First-principles data

HSE06+D3 gives NZP-type RbTi2P3O12 a cell volume (hexagonal axes) of 1391 Å³ and a number of formula units Z of 6.

r2SCAN gives Zn3Hf2 [Cmcm, #63] a cell volume (Z = 4) of 343.6 Å³ and a volume per atom of 17.18 Å³.